At the BEEF-vdW level, tetragonal CrInAl2 (I4/mmm, no. 139) shows a cell volume of 135.4 Å³ and a number of formula units Z of 2.
At the PET-OMat-S (machine-learned potential) level, ZrTa2C3 (P-3m1) shows a cell volume of 70.56 Å³ and a number of formula units Z of 1.
At the HSE03 level, tetragonal ordered Cd0.5Hg0.5Se (P4/mmm, no. 123) shows a conventional cell volume of 93.36 Å³ and a number of atoms in the cell of 4.
At the DFT (r2SCAN) level, orthorhombic HfTi2O (Cmmm, no. 65) shows a volume of the conventional unit cell (Z = 2) of 116.0 Å³.